py-sc-fermi, on r2SCAN's energies with HSE06's band edges run on TiSn4O10 (P-1) finished: common logarithm of the number of conduction electrons per cubic centimetre at 300 K = 12.9, depth of E_F below the CBM at 300 K = 0.42 eV